Calculated properties

A15 Nb$_{3}$Ir was studied in r²SCAN, where its unit-cell volume (Z = 2) equals 136.3 Å³ and its volume per atom equals 17.04 Å³.

Within PET-OMat-S (machine-learned potential), orthorhombic FeCo$_{2}$PtB$_{2}$ (Fmm2, no. 42) is found to have a unit-cell volume of 235.2 Å³ and a number of formula units Z of 4.

berlinite (AlPO4) (P3121) was studied in r²SCAN, where its unit-cell volume (Z = 3) equals 232.8 Å³.

Within PBE, tetragonal Hf$_{3}$Si$_{2}$ (P4/mbm, no. 127) is found to have a unit-cell volume of 181.3 Å³ and a number of atoms in the cell of 10.

trigonal AuAlSi$_{2}$ (P3m1, no. 156) was studied in r²SCAN, where its unit-cell volume equals 1551 Å³ and its number of atoms in the cell equals 80.

cubic Ti$_{8}$NiPt$_{8}$Ge$_{8}$ (F$\bar{4}$3m, no. 216) was studied in r²SCAN, where its unit-cell volume (Z = 4) equals 1699 Å³.

Within PBEsol, pyrite-type PtAs$_{2}$ is found to have a unit-cell volume of 213.9 Å³ and a number of formula units Z of 4.

tetragonal Hf$_{5}$Te$_{4}$ (I4/m, no. 87) was studied in r2SCAN+rVV10, where its unit-cell volume equals 429.1 Å³ and its number of formula units Z equals 2.

Within HSE06, hexagonal Sr$_{5}$Ca (P$\bar{6}$2m, no. 189) is found to have a unit-cell volume of 331.2 Å³ and a number of formula units Z of 1.

orthorhombic MgIrIn (Fddd, no. 70) was studied in r²SCAN, where its unit-cell volume equals 931.7 Å³, its number of atoms in the cell equals 48 and its volume per atom equals 19.41 Å³.

rhombohedral Ni$_{3}$P (R3, no. 146) was studied in PBEsol, where its unit-cell volume (hexagonal axes) equals 510.7 Å³ and its number of atoms in the cell equals 48.

Within r²SCAN, trigonal Hf$_{2}$N$_{2}$Se (P$\bar{3}$m1, no. 164) is found to have a unit-cell volume (5 atoms) of 74.30 Å³.

Within r²SCAN, orthorhombic Ca$_{2}$Zn$_{4}$Al$_{3}$ (Cmce, no. 64) is found to have a unit-cell volume of 684.0 Å³ and a number of atoms in the cell of 36.

Within r2SCAN+U+rVV10, monoclinic AgNiCl$_{4}$ (P2/m, no. 10) is found to have a unit-cell volume of 129.7 Å³ and a number of atoms in the cell of 6.

Within rev-vdW-DF2, monoclinic NbW$_{2}$TaSi$_{5}$ (Cm, no. 8) is found to have a unit-cell volume (Z = 2) of 270.9 Å³.

Within PBEsol, MgZnGe2O6 (C2/c) is found to have a unit-cell volume of 443.1 Å³, a number of formula units Z of 4 and a volume per atom of 11.08 Å³.